Computed values

We ran PBEsol+DMFT on Ta₂Fe₃Co (P6₃/mmc, #194) and found that its Sommerfeld coefficient γ is 31.974 mJ/(mol K²).